Calculated properties

ReP4 in Pbca; DFT (r2SCAN); C11: 347 GPa; C12: 68.8 GPa; C13: 52.3 GPa; C22: 301 GPa; C23: 124 GPa; C33: 345 GPa
Cs3RbV2O7 in C2/m; DFT (r2SCAN); formation energy relative to the convex hull: 7 meV/atom; crystal binding energy relative to isolated atoms: 4.93 eV/atom; density: 4.21 g/cm3